DFT results

With DFT-r2SCAN, we obtain for B1 strontia a unit cell volume of 137.4 Å³, a number of formula units Z of 4 and a volume per atom of 17.17 Å³.
With DFT-PBEsol, we obtain for AlGa2InN3P (Pmm2, No. 25) a unit cell volume of 113.2 Å³, a number of formula units Z of 1 and a volume per atom of 14.15 Å³.
With DFT-r2SCAN, we obtain for Nb3V3Rh2 (Pmm2) a cell volume (Z = 1) of 122.4 Å³.
With PET-OMAD-S (machine-learned potential), we obtain for MoNb (Cmmm, No. 65) a unit-cell volume (Z = 2) of 65.24 Å³ and a volume per atom of 16.31 Å³.
With PET-OMAD-S+D3(BJ) (machine-learned potential), we obtain for AlCaGaSSe2Te (P1, No. 1) a conventional cell volume of 513.1 Å³ and a number of formula units Z of 3.
Calculations on ordered Hf0.75Zr0.25O2 (P1, No. 1) with DFT-r2SCAN yield a cell volume V (12 atoms) of 134.3 Å³.
Calculations on MoSi2-type AlAu2 with EAM (force field) yield a cell volume (Z = 2) of 104.2 Å³ and a volume per atom of 17.37 Å³.
Calculations on Si6Ti2W (C222, No. 21) with DFT-r2SCAN yield a volume of the unit cell (18 atoms) of 246.4 Å³.
Calculations on L12 FePd3 (Pm-3m) with r2SCAN+rVV10 yield a volume of the conventional unit cell of 57.04 Å³ and a number of atoms in the cell of 4.
Calculations on In4N2PSb (P3m1, No. 156) with MS1 yield a volume of the conventional unit cell (Z = 1) of 177.6 Å³.
With DFT-r2SCAN, we obtain for V3Ru4Si (Im-3m) a volume of the conventional unit cell of 210.2 Å³ and a number of formula units Z of 2.
Calculations on Ca2H2O (P-3m1, No. 164) with DFT-r2SCAN yield a cell volume V of 65.30 Å³ and a number of atoms in the cell of 5.
Calculations on BaDy2NiS5 (I4/mcm, No. 140) with DFT-PBE yield a unit cell volume (Z = 4) of 780.5 Å³.
With DFT-r2SCAN, we obtain for SnGeO3 (R3m) a unit-cell volume (hexagonal axes) of 172.7 Å³ and a number of formula units Z of 3.
Calculations on Al3As2P (I-4m2, No. 119) with DFT-PBE yield a unit cell volume (12 atoms) of 271.3 Å³.
Calculations on GeO6Si2 (C2, No. 5) with rigid-ion Morse (force field) yield a unit cell volume (Z = 2) of 247.4 Å³.
With PET-OMat-S (machine-learned potential), we obtain for Mn3WZn4 (P4/mmm, No. 123) a conventional cell volume of 112.8 Å³, a number of formula units Z of 1 and a volume per atom of 14.10 Å³.
Calculations on AgAuNi10 (C2/m, No. 12) with DFT-HSE06 (remark: doubtful: the cell isn't fully relaxed) yield a unit cell volume of 299.5 Å³ and a number of formula units Z of 2.
Calculations on Mg3O2Se (P63/mcm, No. 193) with r2SCAN+rVV10 yield a volume of the conventional unit cell of 211.7 Å³ and a number of formula units Z of 2.
Calculations on Ca2Ga3GeN4Sr2 (Pm, No. 6) with HISS yield a conventional cell volume (Z = 1) of 204.8 Å³.
Calculations on YCuHf2N4 (Cmcm) with DFT-PBEsol yield a unit cell volume (Z = 4) of 377.2 Å³.
Calculations on BiLuMg2O6 (R3, No. 146) with DFT-r2SCAN yield a unit cell volume (hexagonal axes, Z = 3) of 360.0 Å³ and a volume per atom of 12.00 Å³.
With DFT-r2SCAN, we obtain for Ba3Cu (Cmmm, No. 65) a unit cell volume of 434.2 Å³ and a number of formula units Z of 2.
Calculations on AgK5P2 (R-3m, No. 166) with r2SCAN+rVV10 yield a unit cell volume (hexagonal axes) of 712.3 Å³, a number of formula units Z of 3 and a volume per atom of 29.68 Å³.